Calculated properties

When trigonal AuAl3P4 (space group P3m1) is calculated with PET-OMat-S (machine-learned potential), the volume of the conventional unit cell (Z = 1) is 169.0 Å³.
When trigonal LaAlMoO6 (space group P312) is calculated with DFT-r2SCAN, the unit cell volume is 114.6 Å³, the number of atoms in the cell is 9 and the volume per atom is 12.73 Å³.
When tetragonal Ta2NbSi2 (space group P4/mbm) is calculated with DFT-r2SCAN, the volume of the conventional unit cell is 157.3 Å³ and the number of atoms in the cell is 10.
When BaSrMnWO6 (space group F-43m) is calculated with DFT-PBEsol, the conventional cell volume (Z = 4) is 520.4 Å³.
When Fe3Ni7 (space group C2/m) is calculated with DFT-r2SCAN, the volume of the conventional unit cell (20 atoms) is 218.8 Å³.
We ran PET-OMAD-S (machine-learned potential) on trigonal HfWN2 (space group P-3m1) and found that its volume of the conventional unit cell (4 atoms) is 42.97 Å³.
When HfTe4 (space group P4/mcc) is calculated with r²SCAN+rVV10, the cell volume V is 313.0 Å³, the number of atoms in the cell is 10 and the volume per atom is 31.30 Å³.
We ran PET-OMat-S (machine-learned potential) on SnGe15 (space group P3m1) and found that its unit cell volume is 395.8 Å³, its number of formula units Z is 1 and its volume per atom is 24.74 Å³.
When cubic InGa3Sb4 (space group P-43m) is calculated with DFT-PBEsol, the conventional cell volume is 240.6 Å³, the number of formula units Z is 1 and the volume per atom is 30.07 Å³.
We ran PBEsol+D3(BJ) on tetragonal KGaSnS4 (space group I-4) and found that its cell volume is 362.5 Å³ and its number of formula units Z is 2.
We ran DFT-r2SCAN on cubic TbNiBi (space group F-43m) and found that its unit cell volume (12 atoms) is 269.6 Å³.
When tetragonal ordered SnS0.8Se0.2 (space group I4/mmm) is calculated with DFT (LDA), the unit-cell volume (20 atoms) is 473.2 Å³.